Simulation summary

When K$_{2}$MnI$_{2}$Cl$_{4}$ (I4/mmm) is calculated with N12 (remark: another spin order may be lower), the total spin moment is 3.00 μB per formula unit.

We ran r²SCAN on W3MoTcN3 (P3m1) and found that its total spin moment is 0.00 μB per formula unit.